Cs3B3Se10 (P-1) by r2SCAN+rVV10 => unit cell volume 912.0 Å³, number of atoms in the cell 32, volume per atom 28.50 Å³